Calculated properties

| Compound | Symmetry | Case | Functional | Strain energy [meV atom⁻¹] | Mean in-plane normal stress in the tension-positive convention [GPa] |
|---|---|---|---|---|---|
| HgZn$_{3}$Te$_{4}$ | P3m1 | under biaxial strain of +1.5% in the (11-20) plane | DFT-PBE | 3.237 | 1.109 |
| CdAs$_{2}$ (cadmium diarsenide) | I4$_{1}$22 | under biaxial strain of -0.8% in the (001) plane | DFT-PBEsol | 0.735 | -0.482 |